Simulation summary

formula & space group & theory & frequency of the strongest IR mode [cm⁻¹] & infrared intensity IIR of the strongest IR-active phonon [km/mol] & ΣI_IR [km/mol] & maximum polar LO phonon wavenumber [cm⁻¹] \\
\hline
K2Zr(NH2)6 & R-3c, no. 167 & DFT-r2SCAN & 436 & 858 & 6654 & 3519 \\
KEuPdO3 & C2/m, no. 12 & PBEsol+U & 696 & 976 & 3590 & 753 \\
Na3Ca3AlP4 & P6_3mc, no. 186 & DFT-r2SCAN & 168 & 826 & 4936 & 435 \\
LiDyP4O12 & C2/c & DFT-r2SCAN & 1036 & 2828 & 13299 & 1338 \\
Zr3Pd4Bi4 & I-42m & DFT-r2SCAN & 184 & 554 & 1646 & 202 \\